Simulation summary

post-perovskite CaO₃Pt, at 600 K by r2SCAN meta-GGA → lattice thermal conductivity 12 W/m-K, κ_L (isotopically pure) 12 W/m-K, lattice thermal conductivity of a polycrystal with 100 nm grains 9.2 W/m-K, thermal diffusivity of the lattice 3.7 mm²/s, constant-volume volumetric heat capacity ρc_v 3.36 MJ/(m³ K), heat-capacity-weighted phonon–phonon linewidth in per cent of frequency 1.6
B₃O₉ScSr₃ [R-3], at 300 K by r2SCAN meta-GGA → lattice thermal conductivity 2.0 W/m-K, κ_L (isotopically pure) 2.0 W/m-K, lattice thermal conductivity of a polycrystal with 100 nm grains 1.7 W/m-K, thermal diffusivity of the lattice 0.85 mm²/s, constant-volume volumetric heat capacity ρc_v 2.31 MJ/(m³ K), heat-capacity-weighted phonon–phonon linewidth in per cent of frequency 2.6
Ba₂CaO₆Se [Fm-3m], at 300 K by r2SCAN meta-GGA → lattice thermal conductivity 7.4 W/m-K, κ_L (isotopically pure) 7.5 W/m-K, lattice thermal conductivity of a polycrystal with 100 nm grains 4.8 W/m-K, thermal diffusivity of the lattice 3.1 mm²/s, constant-volume volumetric heat capacity ρc_v 2.38 MJ/(m³ K), heat-capacity-weighted phonon–phonon linewidth in per cent of frequency 1.2
Co₃F₄O₂ [P2₁/c], at 300 K by r2SCAN+U → κ_ph ∥ a 6.2 W/m-K, b-axis lattice thermal conductivity 6.4 W/m-K, κ_lat (c axis) 8.9 W/m-K
CaSr₂Te₃ [P-3m1], at 300 K by r2SCAN+rVV10 → κ_ph ∥ a 6.4 W/m-K, b-axis lattice thermal conductivity 6.4 W/m-K, κ_lat (c axis) 6.7 W/m-K
RbMgBO3 [P213], at 300 K by r2SCAN meta-GGA → lattice thermal conductivity 2.1 W/m-K, κ_L (isotopically pure) 2.1 W/m-K, lattice thermal conductivity of a polycrystal with 100 nm grains 1.6 W/m-K, thermal diffusivity of the lattice 1.0 mm²/s, constant-volume volumetric heat capacity ρc_v 2.08 MJ/(m³ K), heat-capacity-weighted phonon–phonon linewidth in per cent of frequency 3.2
zirconium(IV) nitride [Pnma], at 300 K by r2SCAN meta-GGA → lattice thermal conductivity 5.0 W/m-K, κ_L (isotopically pure) 5.1 W/m-K, lattice thermal conductivity of a polycrystal with 100 nm grains 4.0 W/m-K, thermal diffusivity of the lattice 2.0 mm²/s, constant-volume volumetric heat capacity ρc_v 2.52 MJ/(m³ K), heat-capacity-weighted phonon–phonon linewidth in per cent of frequency 2.3
alpha-hafnium, at 600 K by r2SCAN meta-GGA (remark: metallic, and in good metals electrons carry most of the heat; by r2SCAN, their part is 26 W/(m K) at 300 K; the lattice part leaves out scattering by electrons, so may be too high) → κ_ph ∥ a 8.0 W/m-K, b-axis lattice thermal conductivity 8.0 W/m-K, κ_lat (c axis) 8.1 W/m-K